| Formula | Space group | Method | Result |
|---|---|---|---|
| intermetallic Sc₃Ru₂Ga | P4/mmm, #123 | OFR2 | cell volume V 101.4 Å³; number of atoms in the cell 6 |
| GePdSi | P4/nmm, #129 | DFT-PBEsol | conventional cell volume (Z = 2) 99.73 Å³; volume per atom 16.62 Å³ |
| intermetallic W₅Mo₄ | I4/mmm, #139 | EAM (force field) | conventional cell volume 285.0 Å³; number of atoms in the cell 18; volume per atom 15.83 Å³ |
| Cd₄MgS₅SeZn | Pm, #6 | DFT (LDA) | cell volume V 279.0 Å³; number of formula units Z 1 |